Calculated properties

Q: What does PET-MAD-S 1.6 (machine-learned potential) give for Sr3Te2O9 [R-3c]?
A: The unit cell volume (hexagonal axes, Z = 6) is 1153 Å³.

Q: What does r2SCAN+rVV10 give for NiNbSe2 [Pmna]?
A: The unit cell volume is 309.8 Å³, the number of atoms in the cell is 16 and the volume per atom is 19.36 Å³.